Formula	Symmetry	Theory	Result
Al2Ni3AgHf2	P-4m2, No. 115	optB86b-vdW	V/N 15 Å3/atom
AuAs	Imma, No. 74	OFR2	calculated VBM–CBM gap 0.0 eV
Ta3SiC	Cmcm, No. 63	r2SCAN	electric field gradient Vzz at Si 0.69 ×10²¹ V/m²; (Vxx − Vyy)/Vzz at the Si site 0.55; electric field gradient Vzz at C -1.18 ×10²¹ V/m²; (Vxx − Vyy)/Vzz at the C site 0.54
Ca2YPaO6	R3	r2SCAN	number of electrons in occupied 2p states per O atom 4.9; normalized first moment of the occupied O 2p projected density of states about the VBM -1.50 eV